DFT results

r²SCAN run on LiHoGe (P-62m) finished: cell volume = 179.9 Å³, number of atoms in the cell = 9
GGA-PBEsol run on hexagonal KYbSe₂ (P6₃/mmc, No. 194) finished: cell volume (8 atoms) = 217.8 Å³
r²SCAN run on orthorhombic PbZrF₆ (Cmme, No. 67) finished: cell volume = 451.5 Å³, number of atoms in the cell = 32
r2SCAN+rVV10 run on orthorhombic V₄CrMo₃ (Fmmm, No. 69) finished: cell volume (Z = 4) = 440.7 Å³
HSE run on ScWF6 (Fm-3m) finished: cell volume (32 atoms) = 529.6 Å³
r2SCAN+rVV10 run on monoclinic V₂O₅ (C2, No. 5) finished: cell volume = 802.9 Å³, number of atoms in the cell = 70, volume per atom = 11.47 Å³
GGA-PBEsol run on tetragonal Ni₆SiTe₂ (I4mm, No. 107) finished: cell volume = 248.4 Å³, number of atoms in the cell = 18
r²SCAN run on trigonal Ba₃Pb₂MgO₆ (P3̄m1, No. 164) finished: cell volume = 218.5 Å³, number of formula units Z = 1
B3LYP run on tetragonal perovskite BaTiO₃ finished: cell volume (Z = 1) = 68.10 Å³, volume per atom = 13.62 Å³
r²SCAN run on tetragonal Y₃Ir₂Zn (P4/mmm, No. 123) finished: cell volume (6 atoms) = 124.8 Å³
GGA-PBEsol run on orthorhombic RuAgCu₂ (Pmm2, No. 25) finished: cell volume (4 atoms) = 53.45 Å³
r²SCAN run on CdTe (C2) finished: cell volume (12 atoms) = 377.2 Å³
PW91 run on rhombohedral ordered PbS₀.₇₅Se₀.₂₅ (R3̄m, No. 166) finished: cell volume (hexagonal axes, 24 atoms) = 673.4 Å³, volume per atom = 28.06 Å³
r²SCAN run on Mg3Zn5Se8 (Pm) finished: cell volume = 384.6 Å³, number of formula units Z = 1
PBE+U run on hexagonal Ni₄OF₆ (P6₃mc, No. 186) finished: cell volume = 235.2 Å³, number of formula units Z = 2
MACE-MPA-0 (machine-learned potential) run on hexagonal CaEu (P6̄m2, No. 187) finished: cell volume = 85.65 Å³, number of formula units Z = 1
r²SCAN run on 1:2 ordered perovskite Ba₃CaNb₂O₉ finished: cell volume (15 atoms) = 221.1 Å³
MACE-MPA-0 (machine-learned potential) run on rhombohedral CoPd₂PtSe₆ (R3̄, No. 148) finished: cell volume (hexagonal axes, 30 atoms) = 603.8 Å³
GGA-PBEsol run on zinc-blende AlAs finished: cell volume = 183.7 Å³, number of atoms in the cell = 8
LAK run on tetragonal SrFeRhP₂ (I4̄m2, No. 119) finished: cell volume = 181.3 Å³, number of formula units Z = 2, volume per atom = 18.13 Å³
r²SCAN run on tetragonal LaNbO (P4/nmm, No. 129) finished: cell volume = 139.0 Å³, number of formula units Z = 2
r²SCAN run on orthorhombic RbPSe₆ (Pca2₁, No. 29) finished: cell volume = 978.6 Å³, number of formula units Z = 4
r2SCAN+rVV10 run on monoclinic Tl₂HgNpCl₈ (P2/m, No. 10) finished: cell volume (12 atoms) = 386.5 Å³, volume per atom = 32.21 Å³
DFT-LDA run on monoclinic Cu₂Ga₂Se₃S (C2, No. 5) finished: cell volume = 323.9 Å³, number of formula units Z = 2